Simulation summary

Task: estimate the r2SCAN with HSE06 band edges result for Cr on Ga's site in CaGa2O4 (space group P21/c) (site 4e at 0.24 0.06 0.37, in the growth that favours it most).
Answer: formation energy with the Fermi level at midgap 0.56 eV